MgZn2WP4 in I-42m
functional: LDA
unit cell volume: 329.1 Å³
number of atoms in the cell: 16

SrCuFeO3 in P2/m
functional: rigid-ion Morse (force field)
remark: doubtful: it relaxed to a cell whose proportions differ from the given one's by over 8%
unit cell volume (Z = 2): 158.8 Å³